| formula | space group | method | result |
|---|---|---|---|
| C15 CaAl2 | Fd-3m | r2SCAN | cell volume (Z = 8) 508.6 Å³ |
| Ba2Ni2In3 | C2/m | r2SCAN | cell volume 360.6 Å³; number of atoms in the cell 14; volume per atom 25.76 Å³ |
| Mg4Co3IrSn4 | I-42m | MACE-MPA-0 (machine-learned potential) | cell volume 449.5 Å³; number of atoms in the cell 24; volume per atom 18.73 Å³ |
| Pb3ZnSe2Te2 | R3m | HSE06 | cell volume (hexagonal axes, 24 atoms) 727.8 Å³ |
| K3InF6 | P21/c | r2SCAN | cell volume 352.6 Å³; number of atoms in the cell 20 |
| cubic magnesium silicide | - | r2SCAN | cell volume (12 atoms) 253.4 Å³ |
| ZrRh | Cmcm | r2SCAN | cell volume 144.1 Å³; number of atoms in the cell 8 |
| Y4CoGa12 | Im-3m | r2SCAN | cell volume (34 atoms) 617.4 Å³ |
| PtCoSi4 | R-3m | SevenNet-l3i5 (machine-learned potential) | cell volume (hexagonal axes, Z = 3) 256.2 Å³ |
| PdS2Br6 | P-1 | rVV10 | cell volume 258.5 Å³; number of formula units Z 1; volume per atom 28.73 Å³ |
| PbBr3 | C2/m | LDA | cell volume (16 atoms) 498.9 Å³; volume per atom 31.18 Å³ |
| Au2CrO2 | P-3m1 | PBEsol+U | cell volume (Z = 1) 64.61 Å³; volume per atom 12.92 Å³ |
| AgInGa4Te2S2Se4 | P2 | PBEsol | cell volume 357.5 Å³; number of atoms in the cell 14 |
| cristobalite-type boron phosphate | - | r2SCAN | cell volume (Z = 2) 126.3 Å³ |
| Hf2SnO6 | P-3m1 | PET-OMat-S (machine-learned potential) | cell volume (Z = 1) 99.53 Å³ |
| PbIr2S4 | Fd-3m | r2SCAN | cell volume 1187 Å³; number of formula units Z 8 |
| cadmium tin phosphide | P3m1 | PBEsol | cell volume 101.4 Å³; number of formula units Z 1 |
| CsAsSTe | R3m | PBEsol | cell volume (hexagonal axes, 12 atoms) 352.8 Å³; volume per atom 29.40 Å³ |
| CaTaNF4 | C2/c | r2SCANh | cell volume (Z = 4) 418.9 Å³; volume per atom 14.96 Å³ |
| LaIr | Fm-3m | PBE | cell volume (Z = 4) 207.6 Å³; volume per atom 25.95 Å³ |
| copper vanadium selenide | P-43m | r2SCAN | cell volume 174.5 Å³; number of formula units Z 1 |
| CoPtB2 | Amm2 | rMS-RPBEl | cell volume (8 atoms) 73.60 Å³ |
| Sr5CaN2Bi2 | I4/mmm | PBEsol | cell volume 539.0 Å³; number of atoms in the cell 20 |
| Cu6Al | R-3m | PBEsol | cell volume (hexagonal axes, 21 atoms) 248.8 Å³ |